Calculated properties

Within r²SCAN, Cs2IF [R-3m, rhombohedral] is found to have a volume of the unit cell (hexagonal axes) of 479.0 Å³, a number of atoms in the cell of 12 and a volume per atom of 39.92 Å³.
Within r2SCAN+rVV10, ordered AlAs0.25P0.75 [P63mc, hexagonal] is found to have a volume of the unit cell of 336.0 Å³, a number of atoms in the cell of 16 and a volume per atom of 21.00 Å³.
Within PBEsol, Lu2YSc3O9 [P3m1, trigonal] is found to have a volume of the unit cell of 177.6 Å³ and a number of atoms in the cell of 15.
Cs4PbSnGe2 [I-4, tetragonal] was studied in r2SCAN+rVV10, where its volume of the unit cell (64 atoms) equals 2653 Å³.
Ca3Mn3SnGe2 [P-62m, hexagonal] was studied in r²SCAN, where its volume of the unit cell (9 atoms) equals 198.9 Å³.
Within rVV10, In2B4N3As3 [Amm2, orthorhombic] is found to have a volume of the unit cell of 403.6 Å³ and a number of formula units Z of 2.
LaLuAg2O6 [R32] was studied in SevenNet-l3i5 (machine-learned potential), where its volume of the unit cell (hexagonal axes) equals 397.4 Å³, its number of formula units Z equals 3 and its volume per atom equals 13.25 Å³.
TaRu7 [P-6m2] was studied in WC, where its volume of the unit cell (Z = 1) equals 112.0 Å³.
Within r²SCAN, AlHF2 [P1, triclinic] is found to have a volume of the unit cell of 163.5 Å³, a number of formula units Z of 4 and a volume per atom of 10.22 Å³.
CuAuAl2S4 [I-42m, tetragonal] was studied in HSE06, where its volume of the unit cell equals 315.7 Å³ and its number of atoms in the cell equals 16.
Cs2Rb2IrO4 [C2/m, monoclinic] was studied in r²SCAN, where its volume of the unit cell equals 412.6 Å³, its number of atoms in the cell equals 18 and its volume per atom equals 22.92 Å³.
Within PBEsol, RbKTe [P4/nmm, tetragonal] is found to have a volume of the unit cell of 257.0 Å³, a number of atoms in the cell of 6 and a volume per atom of 42.83 Å³.
Within MACE-MPA-0 (machine-learned potential), Cu2InAlO4 [P-3m1, trigonal] is found to have a volume of the unit cell of 98.17 Å³, a number of formula units Z of 1 and a volume per atom of 12.27 Å³.
Within PET-MAD-S 1.6 (machine-learned potential), Sn2Te5 [C2/m] is found to have a volume of the unit cell of 511.2 Å³, a number of atoms in the cell of 14 and a volume per atom of 36.52 Å³.
Within PBEsol, FeIr2Al4 [I4/mmm] is found to have a volume of the unit cell of 199.7 Å³ and a number of atoms in the cell of 14.
Pa3Sb4 [I-43d, cubic] was studied in PBEsol, where its volume of the unit cell equals 734.7 Å³, its number of formula units Z equals 4 and its volume per atom equals 26.24 Å³.